{"compound": "Im-3m Na(100) on P63mc KSnAs(10-10)", "method": "r2SCAN+rVV10", "remark": "this method failed a lab check: work of separation", "separation work [J m-2]": 0.738}
{"compound": "orthorhombic Mg2HfIn4", "space_group": "Cmmm", "method": "r2SCAN", "ΔHf [eV atom⁻¹]": -0.14}
{"compound": "monoclinic Ni3Cu", "space_group": "C2/m", "method": "r2SCAN", "reflectance at a wavelength of 450 nm [%]": 62, "reflectance at a wavelength of 550 nm [%]": 67, "reflectance at a wavelength of 633 nm [%]": 69, "reflectance at a wavelength of 650 nm [%]": 70}
{"compound": "Cu2ZnSiTeSe3", "space_group": "Cm", "method": "Boltzmann equation in r2SCAN+rVV10", "wave-like tunneling fraction of the lattice thermal conductivity at 300 K from the Boltzmann transport equation with r2SCAN [%]": 1.84, "anisotropy factor κ_lat(max)/κ_lat(min) at T = 300 K from the BTE with the r2SCAN meta-GGA": 1.13, "κ_lat along the lowest-conductivity axis (T = 300 K, BTE, r²SCAN) [W/mK]": 5.42, "mean phonon Γ/ω at 300 K (r2SCAN BTE) [%]": 2.00, "isotropic average of the lattice thermal conductivity tensor at 300 K (Boltzmann transport, r2SCAN meta-GGA) [W/mK]": 5.70}
{"compound": "Ti2CSi", "space_group": "P63/mmc", "system": "+1.5% biaxial strain in the (0001) plane", "method": "HSE06", "remark": "doubtful", "average DOS within approximately ±0.2 eV of the Fermi level [states/eV per atom]": 0.284}
{"compound": "monoclinic Cd2Zn4STe2Se3", "space_group": "Cm", "system": "(001) plane strained biaxially by -1%", "method": "HSE06", "lattice parameter a [Å]": 21.63, "cell parameter along the b axis [Å]": 4.170, "unit-cell parameter c [Å]": 7.321, "mass density [g/cm³]": 5.379, "average nearest-neighbor distance [Å]": 2.488, "minimum first-shell coordination distance d_min of S [Å]": 2.334}
{"compound": "ZnMnCr4S8", "space_group": "F-43m", "method": "r2SCAN and HSE06", "frequency of the most intense IR-active phonon [cm^-1]": 317, "intensity of the strongest infrared line [km/mol]": 2563, "total integrated IR intensity [km/mol]": 4128, "highest polar LO phonon frequency [cm^-1]": 395}
{"compound": "monoclinic caustic potash", "space_group": "P21/c", "observed": "KOH (P21/m): density 2.1 g/cm³ (specific gravity)", "method": "r2SCAN", "modulus of elasticity in shear [GPa]": 10.7, "modulus of elasticity [GPa]": 28.5, "Poisson's coefficient ν": 0.34, "mass density [g/cm³]": 2.29, "modulus of hydrostatic compression [GPa]": 28.9, "Ranganathan–Ostoja-Starzewski anisotropy index": 10}
{"compound": "monoclinic C10H18", "space_group": "P21/c", "method": "r2SCAN+rVV10", "E(VB) − E(VB−1) [eV]": 0.00}
{"compound": "amorphous Ge0.28Sb0.31Te0.26Se0.15", "method": "r2SCAN+rVV10", "remark": "a learned potential made the glass", "ρ [g/cm³]": 5.585, "modulus of elasticity [GPa]": 28.291, "mean coordination number (MCN)": 2.930, "mean bond length [Å]": 2.715, "formation energy per atom (E_form) [eV atom⁻¹]": 0.019}
{"compound": "rhombohedral In4BNP4", "space_group": "R3m", "method": "MACE-MPA-0 (machine-learned potential)", "mean atomic volume [Å3/atom]": 21.2}
{"compound": "Rh3CuGa4", "space_group": "C2/m", "system": "Ir substituting for Rh (12-fold site), 1 in 12", "method": "PBEsol", "substitutional energy [eV]": 0.51}
{"compound": "rhombohedral Ba2MgPd", "space_group": "R3m", "method": "r2SCAN+rVV10", "exfoliation energy [meV/Å^2]": 33.8, "energy per atom required to isolate a layer from the bulk [meV/atom]": 159, "monolayer density of states at the Fermi level [per eV per atom]": 0.72, "monolayer WF [eV]": 2.62, "layer height h from lowest to highest nucleus [Å]": 4.45}
{"compound": "trigonal Na2PdF6", "space_group": "P-3m1", "method": "r2SCAN", "remark": "without LO-TO splitting", "maximum zone-center phonon frequency (no LO-TO splitting) [cm^-1]": 606}
{"compound": "tetragonal Ba4CdTe5", "space_group": "I4/mmm", "method": "BLYP", "electron effective mass [m_0]": 0.29}
{"compound": "tetragonal ordered Hf0.75Zr0.25O2", "space_group": "I-42m", "system": "holes in the valence band", "method": "HSE06 + spin-orbit coupling", "Seebeck coefficient (1e+18 cm⁻³ doping, 300 K) [μV K⁻¹]": 760, "Seebeck coefficient (1e+19 cm⁻³ doping, 300 K) [μV K⁻¹]": 562, "Seebeck coefficient (1e+20 cm⁻³ doping, 300 K) [μV K⁻¹]": 367, "Seebeck coefficient (1e+21 cm⁻³ doping, 300 K) [μV K⁻¹]": 190}
{"compound": "cubic AgTe3", "space_group": "Im-3m", "method": "r2SCAN+rVV10", "bulk modulus B0 [GPa]": 60}
{"compound": "CdCN2", "space_group": "R-3m", "system": "B substituting for C, 1 in 16", "method": "PET-OMat-S (machine-learned potential)", "substitutional energy [eV]": -0.03}
{"compound": "Ca5P8", "space_group": "C2/m", "system": "O on P's site, site 4i at 0.28 0 0.74, in the growth that favours it most", "method": "r2SCAN with HSE06 band edges", "energy of defect formation with the Fermi level at the gap centre [eV]": 1.19}
{"compound": "tetragonal YBi2O4Cl", "space_group": "P4/mmm", "method": "r2SCAN shifted to the HSE06 gap", "calculated optical absorption onset relative to Eg [eV]": 0.53, "direct absorption onset at α = 10 μm⁻¹ [eV]": 4.63, "direct-transition absorption coefficient α(589 nm) [per μm]": 0.00, "photovoltaic efficiency limit of a 0.5 μm film from direct optical transitions [%]": 4.3}
{"compound": "orthorhombic ordered W0.5Mo0.5Se2", "space_group": "Cmm2", "method": "HSE06 + spin-orbit coupling", "a-axis electrical conductivity per relaxation time σ/τ of the undoped material at 900 K [×10¹⁸ per Ω m s]": 0.0015, "intrinsic b-axis conductivity per unit relaxation time (σb/τ) at T = 900 K [×10¹⁸ per Ω m s]": 0.0012, "relaxation-time-normalized electrical conductivity of the undoped crystal parallel to the c axis at 900 K [×10¹⁸ per Ω m s]": 0.0015}
{"compound": "zincblende aluminium antimonide", "system": "holes in the valence band", "method": "HSE06 + spin-orbit coupling", "Seebeck coefficient (1e+18 cm⁻³ doping, 900 K) [μV K⁻¹]": 594, "Seebeck coefficient (1e+19 cm⁻³ doping, 900 K) [μV K⁻¹]": 397, "Seebeck coefficient (1e+20 cm⁻³ doping, 900 K) [μV K⁻¹]": 212, "Seebeck coefficient (1e+21 cm⁻³ doping, 900 K) [μV K⁻¹]": 87}
{"compound": "TaW2Ti", "space_group": "C2/m", "method": "r2SCAN", "electron-phonon resistivity at 300 K [μΩ cm]": 14.5}
{"compound": "monoclinic GeSiSe3", "space_group": "C2/m", "system": "Se_Si defect, at the allowed chemical potentials that minimize its formation energy", "method": "r2SCAN+rVV10 with HSE06 band edges", "remark": "further charges may be stable", "energy of defect formation with the Fermi level at the gap centre [eV]": 2.13}
{"compound": "monoclinic KYCuBr5", "space_group": "C2/c", "method": "r2SCAN+rVV10", "ΔHf [eV atom⁻¹]": -1.62}
{"compound": "orthorhombic ordered Zr0.5Ti0.5NiPd", "space_group": "Cmmm", "system": "(1+1) SL", "method": "TM", "average DOS within approximately ±0.4 eV of the Fermi level [states/eV per atom]": 0.779}
{"compound": "K2Sn(BO3)2", "space_group": "R-3m", "method": "HSE06", "calculated minimum direct band gap [eV]": 4.31, "calculated Eg (with SOC) [eV]": 4.31, "calculated smallest same-k valence-to-conduction gap with SOC [eV]": 4.31}
{"compound": "perovskite lanthanum rhodium oxide", "system": "Rh_La defect, at the allowed chemical potentials that minimize its formation energy", "method": "r2SCAN with HSE06 band edges", "energy of defect formation with the Fermi level at the gap centre [eV]": 1.81}
{"compound": "cubic Cs4BiPa3O12", "space_group": "Im-3m", "method": "r2SCAN", "minimum Bi–O interatomic distance [Å]": 2.18, "minimum Pa–O interatomic distance [Å]": 2.20, "minimum Cs–O interatomic distance [Å]": 3.11}
{"compound": "tetragonal TeO2Br2", "space_group": "P4/mmm", "method": "LAK", "average DOS within approximately ±0.2 eV of the Fermi level [states/eV per atom]": 0.467}
{"compound": "trigonal W2NbS5Te", "space_group": "P3m1", "method": "rVV10", "lowest Γ-point phonon frequency excluding acoustic modes (imaginary reported as negative) [cm^-1]": 17.29}
{"compound": "Ba2MnS3F2", "space_group": "Pnma", "method": "r2SCAN", "EFG tensor eigenvalue Vzz for Ba [×10²¹ V/m²]": 0.85, "Ba quadrupolar asymmetry parameter ηQ": 0.84, "absolute value of eQV_zz/h at the barium nucleus [MHz]": 4.83, "highest NQR transition frequency for Ba [MHz]": 2.69, "EFG tensor eigenvalue Vzz for Mn [×10²¹ V/m²]": -5.65, "Mn quadrupolar asymmetry parameter ηQ": 0.33}